Calculated properties

Compound & Symmetry & Method & Result \\
\hline
Zr4FeSi & P4/mcc, no. 124 & r2SCAN & unit-cell volume (Z = 2) 231.8 Å³ \\
Rb2PtH6 & Fm-3m, no. 225 & r2SCAN & unit-cell volume (36 atoms) 615.2 Å³ \\
GaAlSe3 & Cc, no. 9 & PET-OMat-S (machine-learned potential) & unit-cell volume (20 atoms) 521.3 Å³ \\
Mg2Al2Se4S & P-3m1, no. 164 & r²SCAN+rVV10 & unit-cell volume (Z = 1) 201.7 Å³ \\
BaZrP2 & R-3m, no. 166 & PBEsol & unit-cell volume (hexagonal axes, Z = 3) 286.2 Å³; volume per atom 23.85 Å³ \\
Ti2MnCu & Fm-3m, no. 225 & r2SCAN & unit-cell volume (16 atoms) 216.8 Å³ \\
TaV2Mn3 & P4/mmm, no. 123 & PBEsol & unit-cell volume (6 atoms) 73.64 Å³ \\
NaBa4Sb3O12 & Im-3m, no. 229 & r2SCAN & unit-cell volume 572.0 Å³; number of atoms in the cell 40 \\